Computed values

crystal; symmetry; case; theory; volume [Å³ per atom]
Hf2Co6C; Fm-3m; spins ferromagnetic; PBEsol; 11
rhombohedral InGa3Al4Sb8; No. 160; -; r2SCAN; 30
monoclinic Sc3MgN; No. 12; -; r2SCAN; 19
tetragonal ZrZn12; No. 139; -; r2SCAN; 15